crystal, symmetry, lab value, functional, result
CaY3Fe, Pm-3m, -, DFT-r2SCAN, E_hull 169 meV/atom; cohesive energy Ec 3.66 eV per atom; density of states at the Fermi energy 0.79 per eV per atom; unrenormalized Sommerfeld coefficient γ0 9.30 mJ/(mol K²); mass per unit volume 3.82 g cm⁻³
plutonium(II) hydride (PuH2), #225, "density 10.4 g/cm³ (298 K), formation enthalpy -0.458 eV/atom (298 K)", DFT-r2SCAN, E_hull 0.0 meV/atom; cohesive energy Ec 3.27 eV per atom; density of states at the Fermi energy 0.016 per eV per atom; unrenormalized Sommerfeld coefficient γ0 0.12 mJ/(mol K²); mass per unit volume 10.77 g cm⁻³; SOC-corrected formation energy -0.622 eV per atom
K7Pt4(CN)16·6H2O, #2, -, r2SCAN+rVV10, E_hull 151 meV/atom; cohesive energy Ec 4.97 eV per atom; density of states at the Fermi energy 0.016 per eV per atom; unrenormalized Sommerfeld coefficient γ0 2.4 mJ/(mol K²); mass per unit volume 3.01 g cm⁻³; SOC-corrected formation energy -0.445 eV per atom
Ca2La, #8, -, DFT-r2SCAN, E_hull 27 meV/atom; cohesive energy Ec 2.67 eV per atom; density of states at the Fermi energy 0.70 per eV per atom; unrenormalized Sommerfeld coefficient γ0 4.92 mJ/(mol K²); mass per unit volume 2.92 g cm⁻³
ordered Ba0.5Sr2.5Ga2, #12, -, DFT-r2SCAN, E_hull 113 meV/atom; cohesive energy Ec 2.54 eV per atom; density of states at the Fermi energy 0.70 per eV per atom; unrenormalized Sommerfeld coefficient γ0 8.25 mJ/(mol K²); mass per unit volume 3.94 g cm⁻³
Ag5GaAl2, #55, -, DFT-r2SCAN, E_hull 59 meV/atom; cohesive energy Ec 3.04 eV per atom; density of states at the Fermi energy 0.27 per eV per atom; unrenormalized Sommerfeld coefficient γ0 5.12 mJ/(mol K²); mass per unit volume 8.32 g cm⁻³
Ba2ZnGa4Si3, #115, -, DFT-r2SCAN, E_hull 81 meV/atom; cohesive energy Ec 3.42 eV per atom; density of states at the Fermi energy 0.26 per eV per atom; unrenormalized Sommerfeld coefficient γ0 6.0 mJ/(mol K²); mass per unit volume 5.41 g cm⁻³
Mg2Au2Al, #127, -, DFT-r2SCAN, E_hull 93 meV/atom; cohesive energy Ec 3.24 eV per atom; density of states at the Fermi energy 0.32 per eV per atom; unrenormalized Sommerfeld coefficient γ0 3.80 mJ/(mol K²); mass per unit volume 8.40 g cm⁻³; SOC-corrected formation energy -0.480 eV per atom
WNi3Rh4, #51, -, DFT-r2SCAN, E_hull 81 meV/atom; cohesive energy Ec 5.53 eV per atom; density of states at the Fermi energy 1.03 per eV per atom; unrenormalized Sommerfeld coefficient γ0 19.44 mJ/(mol K²); mass per unit volume 12.45 g cm⁻³; SOC-corrected formation energy -0.061 eV per atom
CaPdAl2, #62, -, DFT-r2SCAN, E_hull 14 meV/atom; cohesive energy Ec 4.03 eV per atom; density of states at the Fermi energy 0.33 per eV per atom; unrenormalized Sommerfeld coefficient γ0 3.08 mJ/(mol K²); mass per unit volume 4.20 g cm⁻³
CrRh2Au, #123, -, DFT-r2SCAN, E_hull 82 meV/atom; cohesive energy Ec 4.50 eV per atom; density of states at the Fermi energy 0.80 per eV per atom; unrenormalized Sommerfeld coefficient γ0 7.52 mJ/(mol K²); mass per unit volume 13.02 g cm⁻³; SOC-corrected formation energy -0.060 eV per atom
CaAu4As2, #166, -, DFT-r2SCAN, E_hull 128 meV/atom; cohesive energy Ec 3.38 eV per atom; density of states at the Fermi energy 0.12 per eV per atom; unrenormalized Sommerfeld coefficient γ0 2.03 mJ/(mol K²); mass per unit volume 11.58 g cm⁻³; SOC-corrected formation energy -0.302 eV per atom
Ca2PdCu4As3, #115, -, DFT-r2SCAN, E_hull 63 meV/atom; cohesive energy Ec 3.83 eV per atom; density of states at the Fermi energy 0.23 per eV per atom; unrenormalized Sommerfeld coefficient γ0 5.4 mJ/(mol K²); mass per unit volume 6.42 g cm⁻³
Ti2Mn3Ge, #194, -, DFT-r2SCAN, E_hull 59 meV/atom; cohesive energy Ec 4.11 eV per atom; density of states at the Fermi energy 0.58 per eV per atom; unrenormalized Sommerfeld coefficient γ0 8.28 mJ/(mol K²); mass per unit volume 6.51 g cm⁻³
BaLaSi, #62, -, DFT-r2SCAN, E_hull 49 meV/atom; cohesive energy Ec 4.05 eV per atom; density of states at the Fermi energy 0.52 per eV per atom; unrenormalized Sommerfeld coefficient γ0 3.66 mJ/(mol K²); mass per unit volume 4.97 g cm⁻³
Ti2PdPtIn2, #187, -, DFT-r2SCAN, E_hull 70 meV/atom; cohesive energy Ec 4.57 eV per atom; density of states at the Fermi energy 0.50 per eV per atom; unrenormalized Sommerfeld coefficient γ0 7.08 mJ/(mol K²); mass per unit volume 9.96 g cm⁻³; SOC-corrected formation energy -0.579 eV per atom
La2Au3Sn, #25, -, DFT-r2SCAN, E_hull 17 meV/atom; cohesive energy Ec 4.47 eV per atom; density of states at the Fermi energy 0.55 per eV per atom; unrenormalized Sommerfeld coefficient γ0 7.86 mJ/(mol K²); mass per unit volume 10.86 g cm⁻³; SOC-corrected formation energy -0.923 eV per atom
Gd2RhGa4Ge2, I4/mmm, -, DFT-r2SCAN, E_hull 6 meV/atom; cohesive energy Ec 4.32 eV per atom; density of states at the Fermi energy 0.28 per eV per atom; unrenormalized Sommerfeld coefficient γ0 5.94 mJ/(mol K²); mass per unit volume 7.95 g cm⁻³
Fe3CuAl4, P4/mmm, -, DFT-r2SCAN, E_hull 44 meV/atom; cohesive energy Ec 4.24 eV per atom; density of states at the Fermi energy 0.47 per eV per atom; unrenormalized Sommerfeld coefficient γ0 8.96 mJ/(mol K²); mass per unit volume 5.67 g cm⁻³
ZrTaAlC, #164, -, DFT-r2SCAN, E_hull 102 meV/atom; cohesive energy Ec 6.85 eV per atom; density of states at the Fermi energy 0.32 per eV per atom; unrenormalized Sommerfeld coefficient γ0 3.00 mJ/(mol K²); mass per unit volume 8.22 g cm⁻³; SOC-corrected formation energy -0.640 eV per atom
TiNb2B6, P6/mmm, -, DFT-r2SCAN, E_hull 0.0 meV/atom; cohesive energy Ec 6.96 eV per atom; density of states at the Fermi energy 0.24 per eV per atom; unrenormalized Sommerfeld coefficient γ0 5.04 mJ/(mol K²); mass per unit volume 6.12 g cm⁻³
Hf3Cr2Mn7, #166, -, DFT-r2SCAN, E_hull 118 meV/atom; cohesive energy Ec 4.08 eV per atom; density of states at the Fermi energy 0.77 per eV per atom; unrenormalized Sommerfeld coefficient γ0 21.6 mJ/(mol K²); mass per unit volume 9.17 g cm⁻³; SOC-corrected formation energy -0.028 eV per atom
PdAu5Zn6, #71, -, DFT-r2SCAN, E_hull 8 meV/atom; cohesive energy Ec 2.79 eV per atom; density of states at the Fermi energy 0.24 per eV per atom; unrenormalized Sommerfeld coefficient γ0 7.0 mJ/(mol K²); mass per unit volume 13.4 g cm⁻³; SOC-corrected formation energy -0.291 eV per atom
Pt2Ag2Au5, #2, -, DFT-r2SCAN, E_hull 19 meV/atom; cohesive energy Ec 3.83 eV per atom; density of states at the Fermi energy 0.35 per eV per atom; unrenormalized Sommerfeld coefficient γ0 7.38 mJ/(mol K²); mass per unit volume 17.42 g cm⁻³; SOC-corrected formation energy -0.028 eV per atom
ordered V3Sn0.5Ge0.5, #38, -, DFT-r2SCAN, E_hull 78 meV/atom; cohesive energy Ec 4.58 eV per atom; density of states at the Fermi energy 0.73 per eV per atom; unrenormalized Sommerfeld coefficient γ0 6.88 mJ/(mol K²); mass per unit volume 7.13 g cm⁻³; SOC-corrected formation energy -0.188 eV per atom
FePd6Cu2, #69, -, DFT-r2SCAN, E_hull 0.0 meV/atom; cohesive energy Ec 4.26 eV per atom; density of states at the Fermi energy 0.43 per eV per atom; unrenormalized Sommerfeld coefficient γ0 9.18 mJ/(mol K²); mass per unit volume 10.87 g cm⁻³
TiNiGe, Pnma, "density 7.11 g/cm³ (NiTiSi type, 293 K, X-ray density, X-ray diffraction)", DFT-r2SCAN, E_hull 48 meV/atom; cohesive energy Ec 5.11 eV per atom; density of states at the Fermi energy 0.12 per eV per atom; unrenormalized Sommerfeld coefficient γ0 0.84 mJ/(mol K²); mass per unit volume 7.23 g cm⁻³
Y5ON4, #71, -, DFT-r2SCAN, E_hull 5 meV/atom; cohesive energy Ec 6.51 eV per atom; density of states at the Fermi energy 0.14 per eV per atom; unrenormalized Sommerfeld coefficient γ0 3.2 mJ/(mol K²); mass per unit volume 5.93 g cm⁻³
Zr9Mo4O3, #194, -, DFT-r2SCAN, E_hull 0.0 meV/atom; cohesive energy Ec 6.32 eV per atom; density of states at the Fermi energy 0.62 per eV per atom; unrenormalized Sommerfeld coefficient γ0 23.4 mJ/(mol K²); mass per unit volume 7.55 g cm⁻³
Ca2GaAl3, R-3m, -, DFT-r2SCAN, E_hull 22 meV/atom; cohesive energy Ec 3.36 eV per atom; density of states at the Fermi energy 0.41 per eV per atom; unrenormalized Sommerfeld coefficient γ0 5.76 mJ/(mol K²); mass per unit volume 3.06 g cm⁻³
WPd9Zn2, #123, -, DFT-r2SCAN, E_hull 35 meV/atom; cohesive energy Ec 4.24 eV per atom; density of states at the Fermi energy 0.58 per eV per atom; unrenormalized Sommerfeld coefficient γ0 16.4 mJ/(mol K²); mass per unit volume 12.01 g cm⁻³; SOC-corrected formation energy -0.252 eV per atom
Ti4Sn2N, #139, -, DFT-r2SCAN, E_hull 58 meV/atom; cohesive energy Ec 5.11 eV per atom; density of states at the Fermi energy 0.74 per eV per atom; unrenormalized Sommerfeld coefficient γ0 12.11 mJ/(mol K²); mass per unit volume 6.19 g cm⁻³; SOC-corrected formation energy -0.816 eV per atom